DFT results

- monolayer MoSi2N4 on ZrC(100): r²SCAN+rVV10 with HSE06 band edges (remark: this method failed a lab check: a barrier's change between two contacts, against spectra) electron barrier 0.154 eV, hole barrier 2.22 eV
- Zr2TiCu [P4/mmm]: r²SCAN bulk modulus 112 GPa
- C16H12F3NO3 [P-1]: HSE06 theoretical band gap 2.93 eV
- Nb6GaSn [Pm-3], on the lattice of Nb6AlGa: AM05 density of states within about 0.2 eV of the Fermi level 1.477 states/eV per atom
- ZrNbPt12Sb2 [I4/mmm]: r²SCAN bulk modulus 219 GPa
- Bi3CuS5 [C2/m]: r²SCAN + spin-orbit coupling (remark: The undoped crystal's own electrons and holes change the coefficient by 10 μV/K or more up to 10¹⁹ per cm³ at 300 K, up to 10²⁰ at 600 K and up to 10²⁰ at 900 K, and the second set's often at heavier doping and lower temperature too. Those values, of which some even have their sign reversed, hang on the gap, and on giving electrons and holes the same relaxation time. r2SCAN usually makes a gap too narrow. HSE06 gives these bands a gap of 0.38 eV) undoped conductivity over relaxation time (best conducting, 300 K) 0.66 ×10¹⁸ per Ω m s, undoped conductivity over relaxation time (best conducting, 600 K) 4.2 ×10¹⁸ per Ω m s, undoped conductivity over relaxation time (best conducting, 900 K) 9.1 ×10¹⁸ per Ω m s, undoped conductivity over relaxation time (second, 300 K) 0.33 ×10¹⁸ per Ω m s, undoped conductivity over relaxation time (second, 600 K) 2.1 ×10¹⁸ per Ω m s, undoped conductivity over relaxation time (second, 900 K) 4.9 ×10¹⁸ per Ω m s
- MgNbVO2F8 [Cm]: r²SCAN+D3(BJ) lattice constant a 8.712 Å, lattice constant b 6.534 Å, density 3.055 g/cm³, mean distance to the nearest neighbour 1.815 Å, β of the conventional cell 117.5 °
- NiPtF6 [P-31c]: r²SCAN+U elastic constant (C11) 93.0 GPa, elastic constant (C12) 40.0 GPa, elastic constant (C13) 53.8 GPa, elastic constant (C33) 115 GPa, elastic constant (C44) 51.4 GPa, elastic constant (C15) 1.2 GPa
- CrMn4Co10Ga5 [R-3m]: r²SCAN net magnetic moment 0.00 μB per atom
- RbNaAgP [P2_1/m]: r²SCAN+rVV10 shifted to the HSE06 gap refractive index at long wavelengths 2.63, electronic permittivity 6.93, refractive index at 589 nm 3.41, birefringence at long wavelengths 0.603, birefringence at 589 nm 1.280, onset of direct absorption at 1 per μm 1.84 eV
- Sr2Al(CO3)F5 [P21/c]: r²SCAN electron Frohlich coupling 4.00, electron polaron binding 210 meV, electron polaron mass 1.6 m_e, mean longitudinal polar phonon 50 meV
- Tb2FeGa8 [P4/mmm], (101)-oriented surface, terminated by half a plane of Ga, with Ga and Tb beneath: r²SCAN outer atoms move out from slab middle (Ga) -0.18 Å
- CoNi2Sb [P4/mmm]: MACE-MPA-0 (machine-learned potential) shear modulus (Hill average) 74.51 GPa, Young's modulus (Hill average) 194.3 GPa, elastic constant C11 225.8 GPa, elastic constant C12 121.8 GPa, elastic constant C13 126.7 GPa, elastic constant C33 299.4 GPa
- SmCrO4 [I4_122]: HSE06 electronic permittivity 4.02, refractive index 2.00, birefringence 0.213, reflectance below the gap 0.112, electronic polarisability 9.97 Å³ per formula unit
- BaAg2In10 [Fmmm]: r²SCAN colour CIELAB (L*) 91, colour CIELAB (a*) 0.00, colour CIELAB (b*) 0.00, colour CIELAB (C*) 1
- MnAuTe4 [C2/m]: r²SCAN+rVV10 magnetisation 0.26 T, spin polarisation at Fermi level 37 %
- CaAg2Au [Cmcm]: r²SCAN permittivity at 633 nm (ε1) -11, permittivity at 633 nm (ε2) 15
- Na3Cd2NpSe6 [C2/m]: r²SCAN+rVV10 band centre from the valence band top (filled shells, Se 4p) -1.80 eV
- In3PTe3 [Pmn2_1]: r²SCAN+rVV10 formation energy -0.38 eV per atom
- HfCo6Zn5 [Cmmm]: r²SCAN states at Fermi level with spin-orbit coupling 0.57 per eV per atom, cohesive energy with spin-orbit coupling 3.43 eV/atom
- MnCuCo4Sn2 [P4/mmm], +1.5% biaxial strain in the (001) plane: PBEsol+SOC density of states within about 0.4 eV of the Fermi level 0.921 states/eV per atom, largest spin moment on one atom 3.068 μB, largest orbital moment on one atom, in size 0.035 μB
- ScNiGaN [P4/nmm]: r²SCAN colour CIELAB (L*) 71, colour CIELAB (a*) 1, colour CIELAB (b*) 5, colour CIELAB (C*) 5
- Fe11Si5 [Pm-3m]: r²SCAN density 7.39 g/cm³, energy above competing phases 64 meV/atom, cohesive energy 4.83 eV/atom, states at Fermi level 0.53 per eV per atom
- Ga8SbAs7 [F-43m], O on As's site, site 24g at 0.0 0.25 0.25: r²SCAN with HSE06 band edges transition level above valence band (+1/-1) 0.38 eV, transition level below conduction band (+1/-1) 0.53 eV